First-principles data

Compound, Symmetry, System, Theory, Remark, Result
RbB2F7, P1, -, HSE06 hybrid DFT, -, calculated smallest valence-to-conduction band separation at the same k-point 10.59 eV
Cd2HgS3, I-4m2, -, HSE06@PBE, -, calculated direct band gap 1.434 eV
YLuTa2O8, C2, "neutral interstitial Ta, 24-atom cell", mBJ, -, net μ_spin per cell 1 Bohr magnetons; max. atomic spin moment m_s 0.299 Bohr magnetons
Hg(CNO)2, R-3m, -, r2SCAN+rVV10, -, magnetic moment per atom 0.00 μ_B/atom
Cr4CoGaGe2, I4/mcm, "double counting: fixed, kelvin: 600", PBEsol+DMFT at 600 K with a fixed double counting, -, "proportion of states on the magnetic ions at the poorer edge of the DMFT band gap, defined as 0 if the gap is absent or set by a broad band 0.0 %"
Hf4Sn3Te3S8, P3, -, r2SCAN+rVV10, -, calculated band gap 0.00 eV
FeCoBeSi, P4/nmm, -, DFT (PBE), -, bulk modulus B 228 GPa
hexagonal WC, P-6m2, -, r2SCAN meta-GGA, -, out-of-plane (c-axis) ρλ product 31.98 10⁻¹⁶ Ω m²
ZrB, P-6m2, no spin, DFT (PBE), -, formation energy from the elements -0.74 eV atom⁻¹
Cu2HgZrSe4, I-42m, -, r2SCAN meta-GGA, -, mass density 6.20 g/cm³; energy relative to competing phases 108 meV per atom; cohesive energy per atom 3.63 eV atom⁻¹
NaLi2NbSe4, I-42m, -, a symmetry test for polarity (on r2SCAN+rVV10's structure), -, ideal switching field 0.0 MV/cm
perovskite NdTiO2N, -, -, r2SCAN meta-GGA, 4f moments left out, magnetic moment per atom 0.00 μ_B/atom
LiScCu2Al4, I4/mmm, -, r2SCAN meta-GGA, -, magnetic moment per atom 0.00 μ_B/atom
CsBaCrF6, P63mc, "gap: own, wavelength: 589, thickness: 500", "r2SCAN+U with independent particles and r2SCAN+U's gap, where absorption reaches 1 per μm", -, threshold energy hν for an absorption coefficient of 1 per micron 4.47 eV
LaFeB, P4/nmm, -, r2SCAN+rVV10, -, maximum local moment m_max 1.84 Bohr magnetons; saturation magnetic polarisation J_s 0.00 T; magnitude of the spin polarization at the Fermi level 0.0 %; energy gain of the FM state over the most stable alternative spin configuration -16 meV per magnetic atom
Na2FeAgAs2, P-4m2, -, r2SCAN meta-GGA, -, mean atomic volume 20.4 Å³ per atom
MgNi2H5, Cmmm, -, "PBEsol, harmonic", -, "lowest Γ-point optical phonon frequency (PBEsol, negative if imaginary) 142 cm-1; highest zone-centre vibrational frequency in PBEsol neglecting LO–TO splitting 1871 cm-1; PBEsol frequency of the softest cell-doubling mode (negative values denote imaginary modes) 83 cm-1; PBEsol frequency of the most unstable phonon mode (negative, or 0 if no mode is unstable) 0 cm-1; PBEsol highest phonon frequency ω_max 1907 cm-1; average phonon frequency (PBEsol) 682 cm-1"
BaCdSnAs2, Cmc21, -, HSE06 hybrid DFT, -, calculated band gap 0.84 eV
RbAg(NO3)2, C2, -, r2SCAN meta-GGA, -, formation energy from the elements -0.65 eV atom⁻¹
Cs2Au2Hg, Cm, -, r2SCAN with spin-orbit coupling, -, spin splitting at the top of the valence band with the r2SCAN meta-GGA 58 meV; CB-edge spin splitting Δ_c from r2SCAN 1 meV; CBM Rashba splitting parameter calculated with r²SCAN 0.12 eV Å; uniaxial spin fraction at the CB edge (r2SCAN) 95 %; overall single-axis fraction of the CBM spin texture (r2SCAN) 95 %
CsSnF3, R3m, -, r2SCAN meta-GGA, -, magnetic moment per atom 0.00 μ_B/atom
hcp Zn, -, +3.6% uniaxial strain along [11-20], DFT (PBE), -, electronic DOS in a window of about ±0.2 eV centered on the Fermi energy 0.239 states/eV per atom; average Fermi velocity 12.52 10⁵ m/s
Ti2CGe MAX phase, P63/mmc, -1.5% uniaxial strain along [0001], DFT (PBEsol), -, mean atomic volume 12.9 Å³ per atom
AgCoF5, P-1, -, r2SCAN+U, -, magnetic moment per atom 0.00 μ_B/atom